Computed values

Al$_4$As$_3$P [#215] by DFT (LDA) => polycrystalline longitudinal elastic wave velocity v$_l$ 6.267 km/s, polycrystalline shear wave velocity 3.512 km/s, Debye characteristic temperature from elastic data 416.8 K
ZrTiC$_2$ [#123] by DFT-PBEsol => polycrystalline longitudinal elastic wave velocity v$_l$ 8.967 km/s, polycrystalline shear wave velocity 5.436 km/s, Debye characteristic temperature from elastic data 793.9 K